Simulation summary

At the VASP (PBEsol with hybrid band edges) level, CdTe with 10^17.2 phosphorus dopant atoms per cubic centimetre, synthesized at 700 °C with the anion share set to 0.5 shows a decimal logarithm of the hole number density per cubic centimetre of 17.13, a log10 of the compensating charge concentration in cm⁻³ of 15.88 and a supersaturation of the dopant of -0.121 eV.

According to G0W0 from r2SCAN, K2NiF4-type Rb2ZnF4 in I4/mmm (start: r²SCAN) has a minimum over k of Ec(k) − Ev(k) in r2SCAN-based G0W0 of 10.16 eV and a lowest direct bandgap relative to the fundamental bandgap (one-shot GW from r2SCAN) of 1.51 eV.

According to GGA-PBE, MnSiB in Cmcm (no spin) has a ρ_calc of 5.54 g/cc, an E_coh of 5.05 eV/atom and a density of states at the Fermi energy of 0.92 per eV per atom.

At the r²SCAN level, a (010) slab of yttrium niobate in P2/c (10.8 Å film) shows a surface IP of 7.32 eV.

According to r²SCAN, Tl3O(NO2) in Pm has a net magnetization of 0.00 Bohr magnetons per atom.

At the GGA-PBE level, ordered Ta0.2Nb0.8B in Cmcm shows a computed energy band gap of 0.00 eV.

According to derived from harmonic phonons (r2SCAN+U, with PBE+U's Born charges), elpasolite-type K2LiFeF6 in Fm-3m has a harmonic volumetric phonon heat capacity ρc_v at 298 K calculated with r²SCAN+U of 2.83 MJ/(m³·K).

According to PET-MAD-S 1.6+D3(BJ) (machine-learned potential), an ultrathin sheet of 1T-hafnium diselenide in P-3m1 (2 layers) has a cleavage energy Ecl of 0.34 J m-2.